r2SCAN+rVV10 predicts that PbGeTeO₆ [P312, no. 149] has a volume of the conventional unit cell of 122.0 Å³ and a number of atoms in the cell of 9.

DFT (r2SCAN) predicts that the barium arsenide BaAs₃ [P2₁/c, no. 14] has a volume of the conventional unit cell (16 atoms) of 467.4 Å³ and a volume per atom of 29.21 Å³.

DFT (r2SCAN) gives the palladium gold tin antimonide PdAuSnSb [P3m1, no. 156] a unit-cell volume of 87.06 Å³ and a number of formula units Z of 1.

r2SCAN+rVV10 predicts that the potassium sodium thallium chloride KNaTl₂Cl₈ [I4̄, no. 82] has a unit-cell volume of 663.6 Å³, a number of formula units Z of 2 and a volume per atom of 27.65 Å³.

DFT (r2SCAN) gives vacancy-ordered double perovskite cesium hexachlorotungstate(IV) a cell volume (36 atoms) of 1088 Å³.

hybrid DFT (HSE06) predicts that MoPt5 [P2/m] has a cell volume of 90.54 Å³ and a number of atoms in the cell of 6.

DFT (r2SCAN) gives BaCaSiS₄ [P2₁/m, no. 11] a cell volume of 349.5 Å³ and a number of atoms in the cell of 14.

DFT (r2SCAN) gives LiPd [P-6m2] a unit cell volume of 27.44 Å³ and a number of formula units Z of 1.

DFT (r2SCAN) gives the barium indium oxide Ba₂InO₄ [I4/mmm, no. 139] a cell volume V (14 atoms) of 236.6 Å³.

DFT-PBEsol gives the nickel vanadium tantalum oxide Ni₂VTaO₆ [R3, no. 146] a volume of the conventional unit cell (hexagonal axes) of 300.9 Å³ and a number of formula units Z of 3.

vdW-DF-C09 gives MgZnS2 [R-3m] a volume of the unit cell (hexagonal axes) of 202.8 Å³, a number of formula units Z of 3 and a volume per atom of 16.90 Å³.

rev-vdW-DF2 predicts that the hafnium zirconium selenide Hf₄ZrSe₁₀ [C2/m, no. 12] has a unit-cell volume (30 atoms) of 747.2 Å³.

DFT-PBEsol gives intermetallic YIr₄In [F4̄3m, no. 216] a conventional cell volume of 410.9 Å³ and a number of atoms in the cell of 24.

PET-OMat-S (machine-learned potential) gives beta-lithium phosphate [Pmn2₁, no. 31] a volume of the conventional unit cell of 158.6 Å³ and a number of formula units Z of 2.

rev-vdW-DF2 predicts that the calcium copper gallium phosphide CaCuGaP₂ [I4̄m2, no. 119] has a cell volume V (10 atoms) of 180.2 Å³.

DFT (r2SCAN) gives HfTaN3 [Pnma] a unit-cell volume of 211.2 Å³, a number of atoms in the cell of 20 and a volume per atom of 10.56 Å³.